orthorhombic Cu3GeIn2 (Amm2) by r²SCAN → unit cell volume (Z = 2) 199.0 Å³
cubic Ag2AlLa (Fm-3m) by WC → volume of the unit cell (16 atoms) 342.4 Å³